PET-MAD-S 1.6 (machine-learned potential) run on NbMo2 (Fmmm) finished: cell volume V = 197.3 Å³, number of formula units Z = 4
DFT (LDA) run on TiGaSb (Fdd2) finished: conventional cell volume (Z = 8) = 425.4 Å³, volume per atom = 17.73 Å³
r²SCAN+rVV10 run on C30H26Co3O16 (P-1) finished: unit cell volume = 752.2 Å³, number of formula units Z = 1
hybrid DFT (HSE06) run on Zr3GeO8 (I-42m) finished: cell volume = 261.4 Å³, number of formula units Z = 2
SevenNet-l3i5 (machine-learned potential) run on MnGa2O4 (Fd-3m) finished: conventional cell volume (56 atoms) = 632.3 Å³
DFT (r2SCAN) run on monazite LaPO4 finished: volume of the conventional unit cell (24 atoms) = 308.2 Å³, volume per atom = 12.84 Å³
r²SCAN+U run on Ra2Fe(HP2O7)(P2O7) (P1) finished: unit cell volume (Z = 1) = 295.2 Å³, volume per atom = 13.42 Å³
DFT (r2SCAN) run on CaLa2IrO6 (C2/m) finished: unit cell volume = 274.6 Å³, number of formula units Z = 2, volume per atom = 13.73 Å³
HSE06+D3 run on AlGa3TeSeS2 (P1) finished: cell volume = 200.4 Å³, number of formula units Z = 1, volume per atom = 25.05 Å³
hybrid DFT (HSE06) run on CdAlAsS (R3m) finished: volume of the unit cell (hexagonal axes) = 287.2 Å³, number of formula units Z = 3, volume per atom = 23.93 Å³
DFT (LDA) run on PtRhIn2 (P4/mmm) finished: unit cell volume = 66.24 Å³, number of formula units Z = 1
hybrid DFT (HSE06) run on MgLa2Hg3 (P4/mmm) (remark: doubtful: it relaxed to a cell whose proportions differ from the given one's by over 8%) finished: cell volume V (6 atoms) = 162.2 Å³